{"compound": "triclinic Ag2AsTeS4", "space_group": "P1, No. 1", "method": "r²SCAN+rVV10", "absorption of a small sphere in water (400 to 700 nm) [μm²/μm³]": 9.1, "absorption of a small sphere in water (700 to 1350 nm) [μm²/μm³]": 5.9}
{"compound": "rhombohedral PbNiO3", "space_group": "R3c, No. 161", "method": "r²SCAN+U", "net magnetic moment [μB per atom]": 0.00}
{"compound": "Fe3Ir13", "space_group": "Amm2", "method": "r2SCAN", "elastic constant (C44) [GPa]": 234, "elastic constant (C55) [GPa]": 232, "elastic constant (C66) [GPa]": 229}
{"compound": "KCoNp2S4", "space_group": "Cmcm", "method": "r2SCAN", "net magnetic moment [μB per atom]": 0.00}
{"compound": "melt-quenched amorphous Al0.92Zr0.08O1.54", "method": "r²SCAN+rVV10", "remark": "a learned potential made the glass", "mean Born charge (Al) [e]": 2.81, "mean Born charge (O) [e]": -1.91, "mean Born charge (Zr) [e]": 4.48}
{"compound": "orthorhombic Y3Al5", "space_group": "Cmcm, No. 63", "method": "r2SCAN", "states at the Fermi level [per eV per atom]": 0.53}
{"compound": "C12H10N2PtS2", "space_group": "C2/c", "method": "r²SCAN+rVV10 shifted to the HSE06 gap", "refractive index at long wavelengths": 2.26, "electronic permittivity": 5.10, "birefringence at long wavelengths": 0.890, "birefringence at 589 nm": 2.597, "onset of direct absorption at 1 per μm [eV]": 1.58}
{"compound": "L21 Cu2ZrAl", "method": "r2SCAN", "highest phonon frequency [cm-1]": 292, "mean phonon frequency [cm-1]": 174, "Debye temperature of the mean phonon frequency [K]": 334, "widest phonon gap [cm-1]": 39, "zero point energy [meV/atom]": 32.4, "isochoric specific heat at 298 K [J/(g K)]": 0.380}